- amorphous Al61Ti29La10 oxide: r2SCAN+rVV10 (remark: a learned potential made the glass) dens. 3.899 g/cm3, Young's modulus E 133.335 GPa, average cation coordination number 5.237, mean bond distance 1.958 Å, formation energy per atom (E$_{form}$) -3.317 eV/atom
- Hf$_{0.59}$Al$_{0.41}$O$_{0.86}$N$_{0.62}$ glass: r2SCAN+rVV10 (remark: a learned potential made the glass) mass density ρ$_{m}$ 7.57 g/cm3